First-principles data

[r2SCAN] PtAl2Te4 [I4/m]: unit cell volume (14 atoms) = 425.5 Å³
[HSE06] BeCd3HgS5 [P1]: volume of the unit cell (Z = 1) = 228.0 Å³, volume per atom = 22.80 Å³
[SevenNet-l3i5 (machine-learned potential)] NiCuAl2 [P3m1]: cell volume V = 53.93 Å³, number of formula units Z = 1
[r2SCAN] Sc2Au2Sn [P4/mbm]: unit cell volume = 203.5 Å³, number of formula units Z = 2
[r2SCAN+rVV10] ZnIn2Te2Se2 [P1]: volume of the unit cell = 210.7 Å³, number of formula units Z = 1
[r2SCAN] FePd3Al4 [R3]: cell volume (hexagonal axes) = 338.9 Å³, number of atoms in the cell = 24
[GAM] BaNiZnGe2 [F222]: unit-cell volume (20 atoms) = 427.9 Å³
[rigid-ion Morse (force field)] Sc2GeSiO7 [Cm]: conventional cell volume (22 atoms) = 266.9 Å³
[PBEsol] Co8NbS8 [Fm-3m]: conventional cell volume (Z = 4) = 967.0 Å³
[r2SCAN] Li6SnWS8 [P-42m]: volume of the conventional unit cell = 437.9 Å³, number of atoms in the cell = 16
[r2SCAN] lithium neodymium tetraphosphate [C2/c]: unit cell volume (72 atoms) = 918.7 Å³
[r2SCAN+D3(BJ)-ATM] ScPd4CuGa2 [P4/mmm]: cell volume V (8 atoms) = 117.2 Å³
[HSE06] TiSi39C40 [Pmm2]: cell volume V (80 atoms) = 828.0 Å³
[r2SCAN] In5GaN6 [P2/m]: conventional cell volume = 145.2 Å³, number of formula units Z = 1
[r2SCAN] PZT 50/50 [Cm]: unit-cell volume (20 atoms) = 276.3 Å³
[r2SCAN] paraelectric strontium bismuth tantalate [I4/mmm]: volume of the unit cell = 376.6 Å³, number of atoms in the cell = 28
[r2SCAN] AgInSiSe4 [I-4]: cell volume V (Z = 2) = 386.4 Å³, volume per atom = 27.60 Å³
[PBEsol] Zr6RuCd2 [P-62m]: unit cell volume = 187.6 Å³, number of formula units Z = 1
[rev-vdW-DF2] Ti2IrSi3 [P4/mmm]: unit-cell volume = 84.77 Å³, number of formula units Z = 1, volume per atom = 14.13 Å³
[PBE] ordered Zr0.5Ti0.5N [R-3m]: volume of the unit cell (hexagonal axes, 12 atoms) = 130.6 Å³
[HSE03] Ru3Co [Imm2]: unit cell volume (Z = 2) = 104.2 Å³, volume per atom = 13.02 Å³
[HSE06] HgCd2Se2S [Cmc21]: unit cell volume = 670.8 Å³, number of formula units Z = 4
[HSE06] Cu2InAlS3Se [P1]: unit cell volume = 166.8 Å³, number of formula units Z = 1
[vdW-DF3-opt2] Bi2Mo2O9 [P21/c]: cell volume = 1538 Å³, number of formula units Z = 8